DFT results

Ba5Bi2O2 (No. 123), V_Bi^× (8-fold site), 36-atom host supercell, chemical potentials taken from the elemental phases; SevenNet-l3i5 (machine-learned potential); E_form: 1.41 eV
MnRh (No. 221), ε_biax = +1.6% in the (110) plane; HSEsol (remark: without LO-TO splitting); highest optical phonon frequency at Γ: 234 cm⁻¹
Cu3NbTe2Se2 (No. 35); r2SCAN+rVV10; phonon free energy F_ph(50 K): 27 meV per atom; phonon free energy F_ph(100 K): 22 meV per atom; phonon free energy F_ph(200 K): 0.0 meV per atom; phonon free energy F_ph(298 K): -33 meV per atom; phonon free energy F_ph(600 K): -179 meV per atom; phonon free energy F_ph(1000 K): -431 meV per atom
BGO (Bi4Ge3O12), Sb_Ge; DD-RSH-CAM; charge-state transition level (+/-) referenced to the VBM: 3.60 eV; charge-state transition level (+/-) under the CBM: 2.49 eV